Simulation summary

* LiCa2Pt2 (Immm): PBEsol conventional cell volume (Z = 2) 202.9 Å³